Simulation summary

GGA-PBEsol run on Ag3ZnAl6 (P-3m1), (10-10) surface, 5.1 Å film finished: electronic density of states near the Fermi level (within about 0.2 eV) = 0.349 states/eV per atom
r²SCAN run on hexagonal Ca5(PO4)3 (P6_3/m) finished: ε2^inter(0.5 eV) = 0.00, ε2^inter(0.75 eV) = 0.00, ε2^inter(1 eV) = 0.00, ε2^inter(1.25 eV) = 0.00, ε2^inter(1.5 eV) = 0.00, ε2^inter(2 eV) = 0.00
HSE run on cubic RhCoAl2 (110) surface (Fm-3m), 4.1-Å-thick slab (remark: doubtful: it includes the strain energy of another functional's geometry) finished: γ_surf = 2.4 J/m²
GGA-PBEsol run on monoclinic ordered NaHf1.5Zr0.5N3 (Cm) finished: volume per atom = 13 Å^3/atom
r²SCAN+rVV10 shifted to the HSE06 gap run on trigonal SrAg2(CO3)2 (P-3) finished: refractive index in the long-wavelength limit = 1.73, ε_inf = 2.99, RI at 589 nm = 1.75, Δn (long-wavelength limit) = 0.119, Δn at 589 nm = 0.126, Abbe number (νd) = 47
r²SCAN run on monoclinic LaSeS (P2_1/c) finished: Pugh's ratio B/G = 1.75, vl = 4.69 km/s, transverse acoustic velocity = 2.67 km/s, average sound velocity = 2.97 km/s, θ_Debye = 304 K, κph,min = 0.66 W/m·K
r²SCAN run on Ti4Pd3Cu4 (Immm) finished: Ti 3d PDOS at EF (states/eV/Ti atom) = 1.15, Pd 4d PDOS at EF (states/eV/Pd atom) = 0.24, Cu 3d PDOS at EF (states/eV/Cu atom) = 0.080
r²SCAN run on Hf2Co3Sn2 (R3m) finished: largest sphere-integrated spin magnetisation = 1.39 μ_B